Simulation summary

With r²SCAN, we obtain for the 119Sn Mössbauer effect in orthorhombic Pt1 Sn2 Sr1 in Cmcm an average Mössbauer isomer shift (IS) referenced to CaSnO3 or SnO2 of 1.84 mm/s. Calculations on the 119Sn Mössbauer effect in triclinic Pd2 Pt1 Sn8 in P-1 with r²SCAN yield an average Mössbauer isomer shift (IS) referenced to CaSnO3 or SnO2 of 2.34 mm/s. Calculations on the 119Sn Mössbauer effect in orthorhombic Pt1 Sn2 Y1 in Cmcm with r²SCAN yield an average Mössbauer isomer shift (IS) referenced to CaSnO3 or SnO2 of 1.67 mm/s. Calculations on the 119Sn Mössbauer effect in monoclinic Cu1 La3 Sn3 in C2/m with r²SCAN yield an average Mössbauer isomer shift (IS) referenced to CaSnO3 or SnO2 of 1.92 mm/s. With r²SCAN+rVV10, we obtain for the 119Sn Mössbauer effect in rhombohedral Cr1 S3 Sn1 in R-3 an average Mössbauer isomer shift (IS) referenced to CaSnO3 or SnO2 of 2.54 mm/s.